Calculated properties

| Formula | Symmetry | Theory | Result |
|---|---|---|---|
| cobalt phosphosulfide (CoPS) | Pmn21 | r2SCAN+rVV10 | unit cell volume 80.10 Å³; number of atoms in the cell 6 |
| SrAgAuAl2 | Imm2 | r²SCAN | cell volume 221.0 Å³; number of atoms in the cell 10; volume per atom 22.10 Å³ |
| YZr2NiCu2Al3 | Amm2 | r²SCAN | volume of the conventional unit cell 306.7 Å³; number of formula units Z 2 |
| InScS3 | P63/mmc | GGA-PBE | volume of the unit cell 235.1 Å³; number of formula units Z 2; volume per atom 23.51 Å³ |
| ZnZr4In5 | P4/mmm | HSE | volume of the unit cell 215.6 Å³; number of atoms in the cell 10 |
| PtHgF6 | R-3 | WC | unit cell volume (hexagonal axes) 316.3 Å³; number of formula units Z 3 |
| Ti4NbCN4 | R3m | GGA-PBEsol | unit-cell volume (hexagonal axes) 289.8 Å³; number of atoms in the cell 30; volume per atom 9.660 Å³ |
| Cd2SnSiP4 | I-4 | r2SCAN+rVV10 | cell volume 369.1 Å³; number of atoms in the cell 16; volume per atom 23.07 Å³ |
| NaGaS2 | I4/mcm | PET-OMat-S (machine-learned potential) | cell volume 332.8 Å³; number of atoms in the cell 16 |
| NaCrO(SO4) | C2/c | r²SCAN | unit cell volume (32 atoms) 354.9 Å³ |
| CuPt2Zn | I-4m2 | PET-OMat-S (machine-learned potential) | volume of the unit cell 115.3 Å³; number of atoms in the cell 8 |
| Pt2LaZn | P4/mmm | r²SCAN | unit-cell volume (Z = 1) 76.86 Å³ |